Ca4ZrTi3Si4O20 (space group P-1)
functional: DFT-r2SCAN
volume of the unit cell (32 atoms): 377.9 Å³